DFT results

With LAK, we obtain for HgScAu in Cmcm (remark: doubtful: it includes the strain energy of another functional's geometry) an energy relative to the P-62m structure of -61.02 meV/atom.